Simulation summary

HSE06 + spin-orbit coupling run on GeSSe₃Zr (space group Cmc2₁), electrons finished: Seebeck coefficient at room temperature and a carrier concentration of 1e+18 cm⁻³ = -520 μV K⁻¹, Seebeck coefficient at room temperature and a carrier concentration of 1e+19 cm⁻³ = -325 μV K⁻¹, Seebeck coefficient at room temperature and a carrier concentration of 1e+20 cm⁻³ = -160 μV K⁻¹, Seebeck coefficient at room temperature and a carrier concentration of 1e+21 cm⁻³ = -48 μV K⁻¹
r2SCAN meta-GGA run on Y3ScS6 (space group R-3), at 300 K finished: phonon frequency below which 50% of the heat is carried = 45 cm^-1, phonon frequency below which 90% of the heat is carried = 110 cm^-1